First-principles data

SrAg$_{2}$Te$_{2}$ [#62] was studied in r2SCAN+rVV10, where its electron effective mass equals 0.34 m_e.
Within r2SCAN+rVV10, RbKTcBr$_{6}$ [#163] is found to have an electron effective mass of 18.00 m_e.
Cd3TeSe2 [Fdd2] was studied in r2SCAN+rVV10, where its electron effective mass equals 0.10 m_e.
K$_{2}$CdCl$_{4}$ [#55] was studied in r2SCAN+rVV10, where its electron effective mass equals 0.49 m_e.
Within r2SCAN, Ca$_{2}$InRuO$_{6}$ [#14] is found to have an electron effective mass of 1.90 m_e.
Ho$_{3}$PON$_{4}$ [#140] was studied in r2SCAN, where its electron effective mass equals 0.97 m_e.
hafnium oxide (HfO$_{2}$) [#61] was studied in PBEsol, where its electron effective mass equals 0.90 m_e.
Within r2SCAN, KLi$_{2}$Sc$_{3}$S$_{6}$ [#12] is found to have an electron effective mass of 0.74 m_e.
Li$_{2}$AgBiBr$_{6}$ [#146] was studied in PBEsol+D3(BJ) (remark: doubtful), where its electron effective mass equals 0.63 m_e.
Within r2SCAN, calcium scandate (CaSc$_{2}$O$_{4}$) [#62] (ε_[010] = +4.5%, uniaxial) is found to have an electron effective mass of 1.04 m_e.
C14H6Br2O2 [P-1] was studied in r2SCAN+rVV10, where its electron effective mass equals 4.70 m_e.
CsRb$_{2}$HgH$_{5}$ [#140] was studied in r2SCAN, where its electron effective mass equals 0.62 m_e.